{"formula": "InMnF4", "sg": "P-43m", "xc": "MACE-MPA-0 (machine-learned potential)", "remark": "not the ground state", "unit cell volume (6 atoms) [Å³]": 114.3}
{"formula": "GaSn", "sg": "Imm2", "xc": "SevenNet-0 (machine-learned potential)", "cell volume V (Z = 6) [Å³]": 289.4, "volume per atom [Å³]": 24.11}
{"formula": "Si₄GeSn₃", "sg": "P2", "xc": "PBEsol", "unit cell volume [Å³]": 202.3, "number of formula units Z": 1, "volume per atom [Å³]": 25.29}
{"formula": "HfSb", "sg": "P6₃/mmc", "xc": "PET-OMat-S (machine-learned potential)", "unit cell volume [Å³]": 197.2, "number of formula units Z": 4}